Compound, Space group, Functional, Result
Sc2InN3, "P-3m1, no. 164", mBEEF, unit-cell volume (6 atoms) 71.51 Å³
PdAgSb4, "P4/mmm, no. 123", TM, unit-cell volume (Z = 1) 146.6 Å³